When a neutral mercury-on-tellurium antisite (Hg_Te) (site 3 of 3) in Hg7STe6 (space group I-4m2, no. 119) (28-atom cell) is calculated with PBEsol (remark: doubtful: the moment doesn't fit the electron count, so bands are partly filled on this k-mesh), the calculated ε(lowest unoccupied) − ε(highest occupied) is 0.000 eV.